[r²SCAN+rVV10] C₁₀H₁₄CrN₂NaO₈ in C2/c, no. 15: in-plane electron effective mass = 43 m₀, density of states effective mass for electrons = 10 m₀, N_c at 300 K = 8.4e+20 cm^-3, energy distance to the next-lowest conduction band with the same spin orientation = 0.00 eV, energy of the opposite-spin conduction band minimum above the CBM = 0.07 eV, m_dh* = 15 m₀
[HSE06] K₂TaCl₆ (potassium hexachlorotantalate(IV)) in I4/mmm, no. 139: max. abs. magnetic moment per Ta atom (within atomic spheres) = 0.54 μ_B
[r2SCAN] Ba₂AgF₈ in Immm, no. 71: electron band mass = 5.10 m₀
[r²SCAN+U] Na2CuFeF7 in Cc: density of states effective mass for electrons = 15 m₀, N_c at 300 K = 1.4e+21 cm^-3, energy distance to the next-lowest conduction band with the same spin orientation = 0.00 eV, effective mass of holes = 9.3 m₀, m_dh* = 11 m₀, effective DOS N_v (T = 300 K) = 9.2e+20 cm^-3
[r²SCAN with HSE06 band edges] Ca2Ta2O7 in C2/m, Nd on Ca's site: number of unpaired spins in the +1 charge state (4f electrons not counted) = 0.00, number of unpaired spins in the 0 charge state (4f electrons not counted) = 1, number of unpaired spins in the -1 charge state (4f electrons not counted) = 0.00
[PBEsol] CsRbY₂O₄ in P-6m2, no. 187: lowest zone-centre optic mode frequency (negative when imaginary) = 48.04 cm-1, ⟨ε_∞⟩ = 4.004, mean long-wavelength refractive index = 2.001, Δn (n_e − n_o) = -0.074
[PET-OMat-S (machine-learned potential)] ordered Al₀.₂Ga₀.₈As in R3m, no. 160 (remark: without LO-TO splitting): maximum zone-center phonon frequency (no LO-TO splitting) = 357 cm-1
[r²SCAN+rVV10] Na₄OI₂(001) [I4/mmm] deposited on ScVO₄(110) [I4₁/amd]: work of separation (WoS) = 0.311 J m-2, shortest interatomic distance across the interface = 2.44 Å, interfacial dipole = -0.631 eV